First-principles data

crystal; symmetry; system; method; remark; result
BaMgPd₂; R3̄m; -; r²SCAN; -; K_0 43 GPa
Pb₂SeTe; Cm; -; rev-vdW-DF2; -; "harmonic mean of the directional hole effective masses 0.180 mₑ; median optical transition energy 2.216 eV"
CoMnRuSn; F4̄3m; -; r2SCAN + spin-orbit coupling; -; "Co orbital moment for magnetization along [110] 0.043 μ_B; Ru orbital moment for magnetization along [110] -0.001 μ_B"
amorphous silicon aluminum oxynitride (Al/(Si+Al) = 0.19, N/(N+O) = 0.7); -; -; r2SCAN with HSE06's shift; a learned potential made the glass; "theoretical Tauc optical gap 4.737 eV; refractive index (633 nm) 1.910"
CN₂Ni; R3̄m; -; HSE; -; maximum local spin moment 1.658 μ_B
diopside-type CaGe₂MgO₆; -; F_O defect, 8f (0.14, 0.26, 0.66); r2SCAN with HSE06 band edges; -; emission FWHM at 300 K for hole capture in charge state -1 0.80 eV
GaSe₅Y₅; C2/m; -; r2SCAN+rVV10; -; K_0 62 GPa
BiS₃Sb; Pnma; -; r2SCAN+rVV10; -; "average on-site force constant of Bi 104 N/m; average on-site force constant of Sb 104 N/m; average on-site force constant of S 86 N/m"